Simulation summary

Compound  Symmetry  Theory  Result
SrDyAl3O7  Cmm2  DFT-r2SCAN  electron effective mass me* along the b direction 0.45 m0; electron mass parallel to the a-axis 0.45 m0; conduction-band effective mass along c 0.50 m0
NaNiCo3O8  C2/m, no. 12  r²SCAN+U  electron effective mass me* along the b direction 4.1 m0; electron mass parallel to the a-axis 5.0 m0
SrAg2GeSe4  Pmn21  r²SCAN+rVV10  conduction-band effective mass along c 0.16 m0; electron mass parallel to the a-axis 0.17 m0; electron effective mass me* along the b direction 0.20 m0
C18H18Cl2F4N2Pd  P-1, no. 2  r²SCAN+rVV10  electron effective mass at 6° from [011] 7.4 m0; electron effective mass at 11° from [11−1] 22 m0; mn* at 21° to the bc-plane normal 31 m0